{"formula": "B2InIr5Sc2", "sg": "P4/mbm", "xc": "r2SCAN", "average volume of scandium atoms by Bader partitioning [Å3]": 9.7, "average volume of iridium atoms by Bader partitioning [Å3]": 18.8, "average volume of indium atoms by Bader partitioning [Å3]": 13.8, "average volume of boron atoms by Bader partitioning [Å3]": 6.6}
{"formula": "F12Hf3K2O", "sg": "R-3m", "xc": "r2SCAN", "average volume of potassium atoms by Bader partitioning [Å3]": 19.6, "average volume of hafnium atoms by Bader partitioning [Å3]": 9.2, "average volume of oxygen atoms by Bader partitioning [Å3]": 12.6, "average volume of fluorine atoms by Bader partitioning [Å3]": 13.5}
{"formula": "LaRhTe", "sg": "F-43m", "xc": "r2SCAN+rVV10", "average volume of lanthanum atoms by Bader partitioning [Å3]": 21.9, "average volume of rhodium atoms by Bader partitioning [Å3]": 21.5, "average volume of tellurium atoms by Bader partitioning [Å3]": 32.1}
{"formula": "LiNpO5Sr", "sg": "C2/c", "xc": "r2SCAN", "average volume of lithium atoms by Bader partitioning [Å3]": 3.2, "average volume of strontium atoms by Bader partitioning [Å3]": 18.3, "average volume of neptunium atoms by Bader partitioning [Å3]": 13.2, "average volume of oxygen atoms by Bader partitioning [Å3]": 17.0}
{"formula": "B3Ca4O10Sm", "sg": "Cm", "xc": "r2SCAN", "average volume of calcium atoms by Bader partitioning [Å3]": 11.8, "average volume of samarium atoms by Bader partitioning [Å3]": 15.6, "average volume of boron atoms by Bader partitioning [Å3]": 1.6, "average volume of oxygen atoms by Bader partitioning [Å3]": 15.9}
{"formula": "Au3Mg", "sg": "I4/mmm", "xc": "r2SCAN", "average volume of magnesium atoms by Bader partitioning [Å3]": 5.6, "average volume of gold atoms by Bader partitioning [Å3]": 21.1}
{"formula": "S2Sn", "sg": "R-3m", "xc": "r2SCAN+rVV10", "average volume of tin atoms by Bader partitioning [Å3]": 14.4, "average volume of sulfur atoms by Bader partitioning [Å3]": 27.6}
{"formula": "Ca2NiRhSi2", "sg": "P-4m2", "xc": "r2SCAN", "average volume of calcium atoms by Bader partitioning [Å3]": 14.9, "average volume of nickel atoms by Bader partitioning [Å3]": 14.5, "average volume of rhodium atoms by Bader partitioning [Å3]": 20.4, "average volume of silicon atoms by Bader partitioning [Å3]": 24.7}
{"formula": "Br6CaI2Pb3", "sg": "C2/m", "xc": "r2SCAN+rVV10", "average volume of calcium atoms by Bader partitioning [Å3]": 14.0, "average volume of lead atoms by Bader partitioning [Å3]": 25.9, "average volume of iodine atoms by Bader partitioning [Å3]": 50.5, "average volume of bromine atoms by Bader partitioning [Å3]": 41.7}
{"formula": "BiC2SnY4", "sg": "P-6m2", "xc": "r2SCAN", "average volume of yttrium atoms by Bader partitioning [Å3]": 15.8, "average volume of tin atoms by Bader partitioning [Å3]": 38.3, "average volume of carbon atoms by Bader partitioning [Å3]": 20.9, "average volume of bismuth atoms by Bader partitioning [Å3]": 38.0}
{"formula": "Sr2LaInN", "sg": "P4/mmm", "xc": "r2SCAN+rVV10", "average volume of strontium atoms by Bader partitioning [Å3]": 20.9, "average volume of lanthanum atoms by Bader partitioning [Å3]": 26.3, "average volume of indium atoms by Bader partitioning [Å3]": 54.4, "average volume of nitrogen atoms by Bader partitioning [Å3]": 18.9}
{"formula": "Cu3Ga2Y", "sg": "P6_3/mmc", "xc": "r2SCAN", "average volume of yttrium atoms by Bader partitioning [Å3]": 16.3, "average volume of copper atoms by Bader partitioning [Å3]": 14.7, "average volume of gallium atoms by Bader partitioning [Å3]": 17.8}
{"formula": "LaMgPd", "sg": "P-62m", "xc": "r2SCAN", "average volume of lanthanum atoms by Bader partitioning [Å3]": 24.7, "average volume of magnesium atoms by Bader partitioning [Å3]": 9.7, "average volume of palladium atoms by Bader partitioning [Å3]": 37.7}
{"formula": "La2MgMoO6", "sg": "P2_1/c", "xc": "r2SCAN+U", "average volume of lanthanum atoms by Bader partitioning [Å3]": 17.7, "average volume of magnesium atoms by Bader partitioning [Å3]": 4.5, "average volume of molybdenum atoms by Bader partitioning [Å3]": 10.2, "average volume of oxygen atoms by Bader partitioning [Å3]": 12.9}
{"formula": "Hf2Pd3Zr", "sg": "P4/mmm", "xc": "r2SCAN", "average volume of hafnium atoms by Bader partitioning [Å3]": 13.7, "average volume of zirconium atoms by Bader partitioning [Å3]": 16.4, "average volume of palladium atoms by Bader partitioning [Å3]": 22.3}
{"formula": "InLa12Ru6", "sg": "Im-3", "xc": "r2SCAN", "average volume of lanthanum atoms by Bader partitioning [Å3]": 28.1, "average volume of ruthenium atoms by Bader partitioning [Å3]": 26.5, "average volume of indium atoms by Bader partitioning [Å3]": 48.4}
{"formula": "O24P6V4Zn", "sg": "P-1", "xc": "r2SCAN+U", "average volume of zinc atoms by Bader partitioning [Å3]": 9.3, "average volume of vanadium atoms by Bader partitioning [Å3]": 6.9, "average volume of phosphorus atoms by Bader partitioning [Å3]": 2.8, "average volume of oxygen atoms by Bader partitioning [Å3]": 14.1}
{"formula": "Au2HfPd6", "sg": "P4_2/mnm", "xc": "r2SCAN", "average volume of hafnium atoms by Bader partitioning [Å3]": 12.0, "average volume of palladium atoms by Bader partitioning [Å3]": 15.9, "average volume of gold atoms by Bader partitioning [Å3]": 17.9}
{"formula": "Au6CuMg3", "sg": "P2_1/m", "xc": "r2SCAN", "average volume of magnesium atoms by Bader partitioning [Å3]": 5.6, "average volume of copper atoms by Bader partitioning [Å3]": 12.3, "average volume of gold atoms by Bader partitioning [Å3]": 23.2}
{"formula": "MgPdSc2", "sg": "P4/mmm", "xc": "r2SCAN", "average volume of scandium atoms by Bader partitioning [Å3]": 13.6, "average volume of magnesium atoms by Bader partitioning [Å3]": 9.1, "average volume of palladium atoms by Bader partitioning [Å3]": 36.5}
{"formula": "CrP2RbS6Se", "sg": "C2", "xc": "r2SCAN+rVV10", "average volume of rubidium atoms by Bader partitioning [Å3]": 28.2, "average volume of chromium atoms by Bader partitioning [Å3]": 9.9, "average volume of phosphorus atoms by Bader partitioning [Å3]": 11.0, "average volume of selenium atoms by Bader partitioning [Å3]": 28.9, "average volume of sulfur atoms by Bader partitioning [Å3]": 29.5}
{"formula": "FeGeOTe", "sg": "P4/nmm", "xc": "r2SCAN", "average volume of iron atoms by Bader partitioning [Å3]": 10.7, "average volume of germanium atoms by Bader partitioning [Å3]": 19.4, "average volume of oxygen atoms by Bader partitioning [Å3]": 13.1, "average volume of tellurium atoms by Bader partitioning [Å3]": 29.9}
{"formula": "Ca4GaBi", "sg": "C2/c", "xc": "r2SCAN", "average volume of calcium atoms by Bader partitioning [Å3]": 20.5, "average volume of gallium atoms by Bader partitioning [Å3]": 50.7, "average volume of bismuth atoms by Bader partitioning [Å3]": 66.1}
{"formula": "H6Mg2Ru", "sg": "Fm-3m", "xc": "r2SCAN", "average volume of magnesium atoms by Bader partitioning [Å3]": 5.6, "average volume of ruthenium atoms by Bader partitioning [Å3]": 18.2, "average volume of hydrogen atoms by Bader partitioning [Å3]": 7.1}
{"formula": "CsF6LiRh", "sg": "P312", "xc": "r2SCAN", "average volume of cesium atoms by Bader partitioning [Å3]": 36.6, "average volume of lithium atoms by Bader partitioning [Å3]": 3.0, "average volume of rhodium atoms by Bader partitioning [Å3]": 10.6, "average volume of fluorine atoms by Bader partitioning [Å3]": 15.7}
{"formula": "BaCl5MnTl", "sg": "C2/c", "xc": "r2SCAN+U+rVV10", "average volume of thallium atoms by Bader partitioning [Å3]": 34.5, "average volume of barium atoms by Bader partitioning [Å3]": 27.8, "average volume of manganese atoms by Bader partitioning [Å3]": 14.3, "average volume of chlorine atoms by Bader partitioning [Å3]": 36.9}
{"formula": "B2Co2Sc", "sg": "I4/mmm", "xc": "r2SCAN", "average volume of scandium atoms by Bader partitioning [Å3]": 9.4, "average volume of cobalt atoms by Bader partitioning [Å3]": 10.9, "average volume of boron atoms by Bader partitioning [Å3]": 9.6}
{"formula": "AuBa6PdRh2", "sg": "R3", "xc": "r2SCAN", "average volume of barium atoms by Bader partitioning [Å3]": 35.1, "average volume of rhodium atoms by Bader partitioning [Å3]": 43.5, "average volume of palladium atoms by Bader partitioning [Å3]": 44.1, "average volume of gold atoms by Bader partitioning [Å3]": 47.3}
{"formula": "BaCaGe", "sg": "P4/nmm", "xc": "r2SCAN", "average volume of barium atoms by Bader partitioning [Å3]": 33.8, "average volume of calcium atoms by Bader partitioning [Å3]": 16.1, "average volume of germanium atoms by Bader partitioning [Å3]": 52.2}
{"formula": "Ag5Ni2F12", "sg": "C2/m", "xc": "r2SCAN+U", "average volume of silver atoms by Bader partitioning [Å3]": 17.2, "average volume of nickel atoms by Bader partitioning [Å3]": 8.6, "average volume of fluorine atoms by Bader partitioning [Å3]": 13.3}
{"formula": "Ce2W3O12", "sg": "C2/c", "xc": "r2SCAN+U", "average volume of cerium atoms by Bader partitioning [Å3]": 17.5, "average volume of tungsten atoms by Bader partitioning [Å3]": 10.1, "average volume of oxygen atoms by Bader partitioning [Å3]": 15.4}
{"formula": "In2MgS4", "sg": "P4_122", "xc": "r2SCAN", "average volume of magnesium atoms by Bader partitioning [Å3]": 5.7, "average volume of indium atoms by Bader partitioning [Å3]": 17.2, "average volume of sulfur atoms by Bader partitioning [Å3]": 29.0}